Calculated properties

AlB2-type vanadium diboride; r²SCAN; shear modulus of elasticity 256.3 GPa; Young's modulus E 597 GPa; vs experiment: Young's modulus 510 GPa
cubic NaLi4Cu3F12 (Im-3); r²SCAN; saturation magnetization 0.12 T; spin polarization ratio at the Fermi level 100 %
KIn3Cr2O8(OH)6 (R-3m); r²SCAN; single-crystal elastic constant C11 103 GPa; single-crystal elastic constant C12 30.9 GPa; single-crystal elastic constant C13 20.6 GPa; single-crystal elastic constant C33 53.6 GPa; single-crystal elastic constant C44 22.4 GPa; single-crystal elastic constant C14 -0.8 GPa
monoclinic NaMnGeF5 (C2/c); r2SCAN+U shifted to the HSE06 gap; refractive index at 589 nm for light polarized along b 1.55; refractive index at 589 nm for light polarized at 8° to a 1.58; RI at 589 nm (close to the ab-plane normal) 1.59